DFT results

Crystal; Symmetry; Case; Theory; Result
Zn₃Cu₅Y₄; Pm; -; DFT (r2SCAN); "states at the Fermi level per eV per atom of its element (Y 4d) 1.05; states at the Fermi level per eV per atom of its element (Cu 3d) 0.080; states at the Fermi level per eV per atom of its element (Zn 3d) 0.010"
D024 Pd₃Ti; P6₃/mmc; Li on the Pd site (LiPd) (site 2 of 2), on 1 of 36 sublattice sites; BEEF-vdW; substitution energy 0.57 eV
IrCr₂V₈ (511̄); C2/m; IrCr2V8 termination above IrCr2V8; DFT (r2SCAN); surface energy 3.03 J/m2
Ni6Ge2Si; P-62m; (10-10) surface, no spin; DFT (r2SCAN); work function 4.83 eV
CoPbF₄; I4₁/a; -; hybrid DFT (HSE06); "calculated least direct gap 5.23 eV; calculated band gap with spin-orbit coupling 4.82 eV"
Zn₃Se₂S (010); Cc; Zn₂SeS termination above Zn₂Se₂; DFT (r2SCAN); tensile surface stress averaged over directions 0.1 N/m
Zn₂AuAg₈; C2/m; -; DFT (r2SCAN); states at the Fermi level 0.25 per eV per atom
HgGa4P4Se; R3m; at 600 K; DFT (r2SCAN); "lattice thermal conductivity within one 100 nm grain (a) 2.4 W/(m K); lattice thermal conductivity within one 100 nm grain (b) 2.4 W/(m K); lattice thermal conductivity within one 100 nm grain (c) 0.65 W/(m K)"